Task: estimate the DFT-PBEsol result for brownmillerite barium indate (+1.2% uniaxial strain along [100]) (remark: doubtful).
Answer: mean electronic relative permittivity 4.678 and long-wavelength refractive index (mean over directions) 2.163

Task: estimate the DFT-PBEsol result for CuAl2AsTe2 [I-4m2] (remark: doubtful).
Answer: mean electronic relative permittivity 10.19 and long-wavelength refractive index (mean over directions) 3.192

Q: What does DFT-PBEsol give for KNaTa2O6 [Amm2] (at 10 GPa)?
A: The mean electronic relative permittivity is 5.319 and the long-wavelength refractive index (mean over directions) is 2.306.

Q: What does DFT-PBEsol give for CaP2N4 [Cc, #9]?
A: The mean electronic relative permittivity is 4.538 and the long-wavelength refractive index (mean over directions) is 2.130.